First-principles data

According to r2SCAN, Sr₃Al₂Ge₄ [C2/m] has a total magnetic moment of 0.00 μB/formula unit.
At the r²SCAN+D3(BJ) level, VPtS₂Se₂ [C2/m] (remark: another spin order may be lower) shows a total magnetic moment of 1.15 μB/formula unit.
According to r2SCAN, LiMnCoGe [F-43m] has a total magnetic moment of 3.01 μB/formula unit.
At the r2SCAN level, RuSiO₄ [Cmcm] shows a total magnetic moment of 0.00 μB/formula unit.